Calculated properties

Formula  Space group  Theory  Result
LaAu<sub>2</sub>Si<sub>2</sub>  I4/mmm, no. 139  PBEsol  unit-cell volume 190.6 Å³; number of formula units Z 2; volume per atom 19.06 Å³
LaAlO3  Imma  r2SCAN  unit cell volume 217.6 Å³; number of formula units Z 4
Ta<sub>3</sub>Co<sub>7</sub>FeAl  P3m1, no. 156  r2SCAN  conventional cell volume 153.1 Å³; number of formula units Z 1
Ta<sub>2</sub>MnFeRu<sub>4</sub>  I4/mmm, no. 139  HSE06  unit cell volume (Z = 2) 234.3 Å³; volume per atom 14.64 Å³
Hf<sub>2</sub>B<sub>3</sub>  Cmcm, no. 63  r2SCAN  cell volume 221.0 Å³; number of atoms in the cell 20
K<sub>4</sub>U<sub>3</sub>NpO<sub>12</sub>  Im-3m, no. 229  r2SCAN+U  volume of the unit cell (40 atoms) 637.6 Å³
defect chalcopyrite cadmium thioaluminate  I-4, no. 82  r2SCAN  unit cell volume 318.2 Å³; number of atoms in the cell 14
PbCaSn2O6  P4/mmm  PBE  unit cell volume 137.4 Å³; number of formula units Z 1
TiCoAl  P-62m, no. 189  r2SCAN  cell volume (9 atoms) 122.6 Å³; volume per atom 13.62 Å³
antifluorite lithium telluride  Fm-3m, no. 225  HSE06  cell volume V (12 atoms) 272.3 Å³
BaSrPCl  R3m, no. 160  PBEsol  unit cell volume (hexagonal axes) 377.3 Å³; number of atoms in the cell 12; volume per atom 31.44 Å³
Zn(NO3)2  Pa-3  r2SCAN  unit-cell volume (36 atoms) 419.0 Å³
Ga(CO<sub>3</sub>)F  P2<sub>1</sub>/c, no. 14  r2SCAN+rVV10  unit cell volume 240.0 Å³; number of atoms in the cell 24
In<sub>3</sub>GaO<sub>6</sub>  R3, no. 146  PBEsol  unit cell volume (hexagonal axes) 358.3 Å³; number of formula units Z 3
Zr<sub>2</sub>HfO<sub>6</sub>  Immm, no. 71  SevenNet-l3i5 (machine-learned potential)  unit cell volume 202.0 Å³; number of atoms in the cell 18; volume per atom 11.22 Å³
Cd<sub>3</sub>InSbTe<sub>3</sub>  R3m, no. 160  r2SCAN+rVV10  unit-cell volume (hexagonal axes) 834.2 Å³; number of formula units Z 3; volume per atom 34.76 Å³